* SrMgAgAl2 (space group Imm2): r2SCAN conventional cell volume (10 atoms) 233.7 Å³